DFT results

Task: estimate the r2SCAN result for Ga₂ZrY₂ (P4/mbm, #127) (remark: metallic, and in good metals electrons carry most of the heat).
Answer: bulk/shear modulus ratio 1.64, longitudinal sound velocity 4.96 km s⁻¹, transverse sound velocity 2.87 km s⁻¹, average elastic wave velocity v_m 3.19 km s⁻¹, T_Debye 331 K and glass limit of κ_lat 0.72 W/m-K

Task: estimate the r2SCAN+U result for CuMgMn3O8 (Cm).
Answer: energy offset ΔE to the next same-spin valence band 0.55 eV